## orthorhombic Na₂HPO₄ (No. 31)
r2SCAN, harmonic results
edge wavenumber ratio ν_high/ν_low for the first gap in the r2SCAN lattice vibration spectrum (1 in the absence of a gap): 1.32
DFT-r2SCAN zero point energy: 107.2 meV atom⁻¹
S_vib(298 K, r2SCAN): 149.6 J/(mol K)
experiment: Na2HPO4 (P21/m): standard entropy 150 J/(mol K) (298 K)

## cubic AlVOs₂ (No. 225)
r2SCAN, harmonic results
edge wavenumber ratio ν_high/ν_low for the first gap in the r2SCAN lattice vibration spectrum (1 in the absence of a gap): 1.05
DFT-r2SCAN zero point energy: 41.9 meV atom⁻¹
S_vib(298 K, r2SCAN): 106.4 J/(mol K)

## trigonal Au₃KS₂ (No. 164), element: K
r2SCAN, harmonic results
edge wavenumber ratio ν_high/ν_low for the first gap in the r2SCAN lattice vibration spectrum (1 in the absence of a gap): 2.64
DFT-r2SCAN zero point energy: 24.8 meV atom⁻¹
S_vib(298 K, r2SCAN): 288.0 J/(mol K)
r2SCAN K-projected mean phonon frequency ⟨ω⟩: 54 cm-1
r²SCAN average force constant of potassium: 7 N/m
RMS displacement of K along one axis at 0 K (r2SCAN): 0.0929 Å

## orthorhombic Ac₂HAsO₂ (No. 44)
r2SCAN, harmonic results
edge wavenumber ratio ν_high/ν_low for the first gap in the r2SCAN lattice vibration spectrum (1 in the absence of a gap): 3.67
DFT-r2SCAN zero point energy: 57.9 meV atom⁻¹
S_vib(298 K, r2SCAN): 181.8 J/(mol K)
constant-volume heat capacity at 298 K (r2SCAN, harmonic approximation): 126.0 J/(mol K)

## orthorhombic CdLi₂Br₄ (No. 31)
r2SCAN+rVV10, harmonic results
edge wavenumber ratio ν_high/ν_low for the first gap in the r2SCAN lattice vibration spectrum (1 in the absence of a gap): 1.35
DFT-r2SCAN zero point energy: 29.0 meV atom⁻¹
S_vib(298 K, r2SCAN): 288.4 J/(mol K)

## monoclinic Ni₂La₂I (No. 11)
r2SCAN+rVV10, harmonic results
edge wavenumber ratio ν_high/ν_low for the first gap in the r2SCAN lattice vibration spectrum (1 in the absence of a gap): 1
DFT-r2SCAN zero point energy: 19.8 meV atom⁻¹
S_vib(298 K, r2SCAN): 222.5 J/(mol K)

## tetragonal MoGeSi (No. 107), element: Ge
r2SCAN, harmonic results
edge wavenumber ratio ν_high/ν_low for the first gap in the r2SCAN lattice vibration spectrum (1 in the absence of a gap): 1
DFT-r2SCAN zero point energy: 44.1 meV atom⁻¹
S_vib(298 K, r2SCAN): 72.6 J/(mol K)
constant-volume heat capacity at 298 K (r2SCAN, harmonic approximation): 66.6 J/(mol K)
r2SCAN Ge-projected mean phonon frequency ⟨ω⟩: 197 cm-1
RMS displacement of Ge along one axis at 298 K (r2SCAN): 0.058 Å

## monoclinic OsSb₂Te (No. 14), element: Sb
r2SCAN+rVV10, harmonic results
edge wavenumber ratio ν_high/ν_low for the first gap in the r2SCAN lattice vibration spectrum (1 in the absence of a gap): 1
DFT-r2SCAN zero point energy: 28.0 meV atom⁻¹
S_vib(298 K, r2SCAN): 141.6 J/(mol K)
r2SCAN Sb-projected mean phonon frequency ⟨ω⟩: 151 cm-1
r²SCAN average force constant of antimony: 185 N/m
RMS displacement of Sb along one axis at 0 K (r2SCAN): 0.0331 Å

## AuCu3-type Sn₃Y (No. 221), at: R
r2SCAN, harmonic results
edge wavenumber ratio ν_high/ν_low for the first gap in the r2SCAN lattice vibration spectrum (1 in the absence of a gap): 1
DFT-r2SCAN zero point energy: 15.7 meV atom⁻¹
S_vib(298 K, r2SCAN): 199.2 J/(mol K)
ω_min(R) (r²SCAN, negative if imaginary): 5 cm-1

## KAg3S2 (P-3m1), element: K
r2SCAN, harmonic results
edge wavenumber ratio ν_high/ν_low for the first gap in the r2SCAN lattice vibration spectrum (1 in the absence of a gap): 1.4
DFT-r2SCAN zero point energy: 25.5 meV atom⁻¹
S_vib(298 K, r2SCAN): 261.6 J/(mol K)
r2SCAN K-projected mean phonon frequency ⟨ω⟩: 67 cm-1
r²SCAN average force constant of potassium: 11 N/m
RMS displacement of K along one axis at 0 K (r2SCAN): 0.0828 Å

## rhombohedral MnCa₄O₆ (No. 167), element: Ca
harmonic phonons (r2SCAN, with PBE+U's Born charges) results
edge wavenumber ratio ν_high/ν_low for the first gap in the r2SCAN lattice vibration spectrum (1 in the absence of a gap): 1
DFT-r2SCAN zero point energy: 61.9 meV atom⁻¹
S_vib(298 K, r2SCAN): 206 J/(mol K)
constant-volume heat capacity at 298 K (r2SCAN, harmonic approximation): 218 J/(mol K)
r2SCAN Ca-projected mean phonon frequency ⟨ω⟩: 229 cm-1
r²SCAN average force constant of calcium: 144 N/m

## orthorhombic ZnLi₄PF₃ (No. 63)
r2SCAN, harmonic results
edge wavenumber ratio ν_high/ν_low for the first gap in the r2SCAN lattice vibration spectrum (1 in the absence of a gap): 1
DFT-r2SCAN zero point energy: 53.6 meV atom⁻¹
S_vib(298 K, r2SCAN): 194.4 J/(mol K)

## hexagonal NiCN₂ (No. 194)
harmonic phonons (r2SCAN, with PBE+U's Born charges) results
edge wavenumber ratio ν_high/ν_low for the first gap in the r2SCAN lattice vibration spectrum (1 in the absence of a gap): 1.51
DFT-r2SCAN zero point energy: 105.6 meV atom⁻¹
S_vib(298 K, r2SCAN): 61.6 J/(mol K)
constant-volume heat capacity at 298 K (r2SCAN, harmonic approximation): 65.6 J/(mol K)

## cubic Li₃Ge (No. 225)
r2SCAN, harmonic results
edge wavenumber ratio ν_high/ν_low for the first gap in the r2SCAN lattice vibration spectrum (1 in the absence of a gap): 1.34
DFT-r2SCAN zero point energy: 48.8 meV atom⁻¹
S_vib(298 K, r2SCAN): 98.0 J/(mol K)

## LiScO2 (I41/amd)
r2SCAN, harmonic results
edge wavenumber ratio ν_high/ν_low for the first gap in the r2SCAN lattice vibration spectrum (1 in the absence of a gap): 1
DFT-r2SCAN zero point energy: 67.6 meV atom⁻¹
S_vib(298 K, r2SCAN): 66.8 J/(mol K)

## SrPd3Be2 (P6/mmm), at: L
r2SCAN, harmonic results
edge wavenumber ratio ν_high/ν_low for the first gap in the r2SCAN lattice vibration spectrum (1 in the absence of a gap): 1.42
DFT-r2SCAN zero point energy: 39.3 meV atom⁻¹
S_vib(298 K, r2SCAN): 188.4 J/(mol K)
DFT-r2SCAN frequency ω_min of the softest mode at the high-symmetry point L (imaginary values written as negative): 38 cm-1

## triclinic KP₈ (No. 1)
r2SCAN+rVV10, harmonic results
edge wavenumber ratio ν_high/ν_low for the first gap in the r2SCAN lattice vibration spectrum (1 in the absence of a gap): 1.29
DFT-r2SCAN zero point energy: 49.0 meV atom⁻¹
S_vib(298 K, r2SCAN): 249.3 J/(mol K)

## tetragonal GaAcBaO₄ (No. 107)
r2SCAN, harmonic results
edge wavenumber ratio ν_high/ν_low for the first gap in the r2SCAN lattice vibration spectrum (1 in the absence of a gap): 1
DFT-r2SCAN zero point energy: 49.4 meV atom⁻¹
S_vib(298 K, r2SCAN): 178.5 J/(mol K)

## orthorhombic Pb₂K₂Ge₂O₉ (No. 63)
r2SCAN, harmonic results
edge wavenumber ratio ν_high/ν_low for the first gap in the r2SCAN lattice vibration spectrum (1 in the absence of a gap): 1.2
DFT-r2SCAN zero point energy: 60.1 meV atom⁻¹
S_vib(298 K, r2SCAN): 372 J/(mol K)

## hexagonal LaCsO₂ (No. 194)
r2SCAN, harmonic results
edge wavenumber ratio ν_high/ν_low for the first gap in the r2SCAN lattice vibration spectrum (1 in the absence of a gap): 1
DFT-r2SCAN zero point energy: 35.6 meV atom⁻¹
S_vib(298 K, r2SCAN): 132.8 J/(mol K)

## GdIrH6 (F-43m), element: H
harmonic phonons (r2SCAN, with PBEsol's Born charges) results
edge wavenumber ratio ν_high/ν_low for the first gap in the r2SCAN lattice vibration spectrum (1 in the absence of a gap): 1.05
DFT-r2SCAN zero point energy: 168.0 meV atom⁻¹
S_vib(298 K, r2SCAN): 104.8 J/(mol K)
constant-volume heat capacity at 298 K (r2SCAN, harmonic approximation): 86.4 J/(mol K)
r2SCAN H-projected mean phonon frequency ⟨ω⟩: 1164 cm-1
r²SCAN average force constant of hydrogen: 101 N/m

## rhombohedral NaSbTeSe (No. 160)
r2SCAN+rVV10, harmonic results
edge wavenumber ratio ν_high/ν_low for the first gap in the r2SCAN lattice vibration spectrum (1 in the absence of a gap): 1
DFT-r2SCAN zero point energy: 19.7 meV atom⁻¹
S_vib(298 K, r2SCAN): 177.2 J/(mol K)
constant-volume heat capacity at 298 K (r2SCAN, harmonic approximation): 97.2 J/(mol K)

## Ba2Mg(BO3)2 (R-3m)
r2SCAN, harmonic results
edge wavenumber ratio ν_high/ν_low for the first gap in the r2SCAN lattice vibration spectrum (1 in the absence of a gap): 1.33
DFT-r2SCAN zero point energy: 85.2 meV atom⁻¹
S_vib(298 K, r2SCAN): 213 J/(mol K)
constant-volume heat capacity at 298 K (r2SCAN, harmonic approximation): 188 J/(mol K)

## tetragonal SnF₄ (No. 141)
r2SCAN+rVV10, harmonic results
edge wavenumber ratio ν_high/ν_low for the first gap in the r2SCAN lattice vibration spectrum (1 in the absence of a gap): 1.05
DFT-r2SCAN zero point energy: 58.4 meV atom⁻¹
S_vib(298 K, r2SCAN): 108.5 J/(mol K)
constant-volume heat capacity at 298 K (r2SCAN, harmonic approximation): 100.5 J/(mol K)
experiment: SnF4 (I4/mmm): standard entropy 115 J/(mol K) (298.15 K)

## Sc3ZnO (Pm-3m)
r2SCAN, harmonic results
edge wavenumber ratio ν_high/ν_low for the first gap in the r2SCAN lattice vibration spectrum (1 in the absence of a gap): 1.15
DFT-r2SCAN zero point energy: 45.0 meV atom⁻¹
S_vib(298 K, r2SCAN): 131.5 J/(mol K)
constant-volume heat capacity at 298 K (r2SCAN, harmonic approximation): 109.0 J/(mol K)

## trigonal ZnLi₂O₂ (No. 164)
r2SCAN, harmonic results
edge wavenumber ratio ν_high/ν_low for the first gap in the r2SCAN lattice vibration spectrum (1 in the absence of a gap): 1
DFT-r2SCAN zero point energy: 71.3 meV atom⁻¹
S_vib(298 K, r2SCAN): 83.5 J/(mol K)

## ZnSi(OH)6 (R3)
r2SCAN+rVV10, harmonic results
edge wavenumber ratio ν_high/ν_low for the first gap in the r2SCAN lattice vibration spectrum (1 in the absence of a gap): 1.09
DFT-r2SCAN zero point energy: 183.9 meV atom⁻¹
S_vib(298 K, r2SCAN): 154 J/(mol K)

## trigonal BaRb₂O₂ (No. 164), element: Ba
r2SCAN+rVV10, harmonic results
edge wavenumber ratio ν_high/ν_low for the first gap in the r2SCAN lattice vibration spectrum (1 in the absence of a gap): 1.25
DFT-r2SCAN zero point energy: 27.5 meV atom⁻¹
S_vib(298 K, r2SCAN): 195.5 J/(mol K)
constant-volume heat capacity at 298 K (r2SCAN, harmonic approximation): 118.0 J/(mol K)
r2SCAN Ba-projected mean phonon frequency ⟨ω⟩: 90 cm-1
RMS displacement of Ba along one axis at 298 K (r2SCAN+rVV10): 0.124 Å

## Rh3Te4 (C2/m), element: Te
r2SCAN+rVV10, harmonic results
edge wavenumber ratio ν_high/ν_low for the first gap in the r2SCAN lattice vibration spectrum (1 in the absence of a gap): 1
DFT-r2SCAN zero point energy: 28.7 meV atom⁻¹
S_vib(298 K, r2SCAN): 245.7 J/(mol K)
r2SCAN Te-projected mean phonon frequency ⟨ω⟩: 146 cm-1
r²SCAN average force constant of tellurium: 183 N/m
RMS displacement of Te along one axis at 0 K (r2SCAN): 0.0333 Å

## RbNaO (P4/nmm)
r2SCAN, harmonic results
edge wavenumber ratio ν_high/ν_low for the first gap in the r2SCAN lattice vibration spectrum (1 in the absence of a gap): 1
DFT-r2SCAN zero point energy: 34.1 meV atom⁻¹
S_vib(298 K, r2SCAN): 100.2 J/(mol K)

## monoclinic NiFeSi₂ (No. 4), element: Ni
r2SCAN, harmonic results
edge wavenumber ratio ν_high/ν_low for the first gap in the r2SCAN lattice vibration spectrum (1 in the absence of a gap): 1
DFT-r2SCAN zero point energy: 53.6 meV atom⁻¹
S_vib(298 K, r2SCAN): 81.6 J/(mol K)
r2SCAN Ni-projected mean phonon frequency ⟨ω⟩: 210 cm-1
r²SCAN average force constant of nickel: 170 N/m
RMS displacement of Ni along one axis at 0 K (r2SCAN): 0.0389 Å

## LaTc4Ge2 (Cmmm), element: Ge
r2SCAN, harmonic results
edge wavenumber ratio ν_high/ν_low for the first gap in the r2SCAN lattice vibration spectrum (1 in the absence of a gap): 1
DFT-r2SCAN zero point energy: 33.5 meV atom⁻¹
S_vib(298 K, r2SCAN): 217.0 J/(mol K)
r2SCAN Ge-projected mean phonon frequency ⟨ω⟩: 183 cm-1
r²SCAN average force constant of germanium: 153 N/m
RMS displacement of Ge along one axis at 0 K (r2SCAN): 0.0373 Å